{"compound": "monoclinic VTiKBr₆", "space_group": "C2/c, #15", "method": "r2SCAN+U+rVV10", "net moment [μB per atom]": 0.4}
{"compound": "triclinic C₁₀H₆Br₂CuI₄N₂", "space_group": "P1̄, #2", "method": "PBEsol+D3(BJ)", "net moment [μB per atom]": 0.0}
{"compound": "monoclinic YO₂H₂Cl", "space_group": "P2₁/m, #11", "method": "r2SCAN+rVV10", "net moment [μB per atom]": 0.0}
{"compound": "monoclinic CoFeAs₄", "space_group": "P2/m, #10", "method": "r2SCAN", "remark": "the magnetic order is undecided", "net moment [μB per atom]": 0.0}
{"compound": "hexagonal InCuTi₄C₂", "space_group": "P6̄m2, #187", "method": "r2SCAN", "net moment [μB per atom]": 0.1}
{"compound": "monoclinic PuYbSi₂O₇", "space_group": "C2, #5", "method": "r2SCAN", "net moment [μB per atom]": 0.0}
{"compound": "orthorhombic Ir₅Ni", "space_group": "Cmmm, #65", "method": "r2SCAN", "net moment [μB per atom]": 0.2}
{"compound": "trigonal Mn₂NiO₆", "space_group": "P3̄1m, #162", "method": "r2SCAN+U+rVV10", "net moment [μB per atom]": 0.7}
{"compound": "Ta28O33", "space_group": "P4/mmm", "method": "r2SCAN", "net moment [μB per atom]": 0.0}
{"compound": "rhombohedral IrLiSe₂", "space_group": "R3̄m, #166", "method": "r2SCAN+rVV10", "net moment [μB per atom]": 0.0}
{"compound": "orthorhombic Sn₃SbO₈", "space_group": "Immm, #71", "method": "r2SCAN", "net moment [μB per atom]": 0.0}
{"compound": "orthorhombic SnInAgSeS₃", "space_group": "Ima2, #46", "method": "r2SCAN", "net moment [μB per atom]": 0.0}
{"compound": "orthorhombic NiCo₁₀Fe", "space_group": "Pmm2, #25", "system": "at p = 20 GPa", "method": "LDA", "net moment [μB per atom]": 1.2}
{"compound": "orthorhombic palladium silicide", "space_group": "Pnma, #62", "method": "r2SCAN", "net moment [μB per atom]": 0.0}
{"compound": "MgHfCoIr", "space_group": "F-43m", "method": "r2SCAN", "net moment [μB per atom]": 0.0}
{"compound": "Ho2MgTiO6", "space_group": "P21/c", "method": "HSE06", "remark": "4f moments left out", "net moment [μB per atom]": 0.0}
{"compound": "monoclinic UMnRbTe₃", "space_group": "P2₁/m, #11", "method": "r2SCAN+rVV10", "net moment [μB per atom]": 0.0}
{"compound": "CsYZnTe3", "space_group": "Cmcm", "method": "r2SCAN+rVV10", "net moment [μB per atom]": 0.0}
{"compound": "monoclinic Ce₂PbRb₃S₆", "space_group": "C2/m, #12", "method": "r2SCAN+rVV10", "net moment [μB per atom]": 0.0}